Calculated properties

Within DFT-r2SCAN, TiNbVW (space group F-43m, no. 216) is found to have an orbital-resolved DOS at EF for Ti 3d (eV⁻¹ per Ti atom) of 0.88, an orbital-resolved DOS at EF for Nb 4d (eV⁻¹ per Nb atom) of 0.63, an orbital-resolved DOS at EF for V 3d (eV⁻¹ per V atom) of 1.02 and an orbital-resolved DOS at EF for W 5d (eV⁻¹ per W atom) of 0.39. Mg2C (space group Fm-3m, no. 225) (T/K = 300) was studied in DFT-r2SCAN, where its median free path of the heat carriers equals 21 nm, its median vg (heat carriers) equals 6.8 km s⁻¹ and its median lifetime of heat-carrying phonons equals 3.3 ps.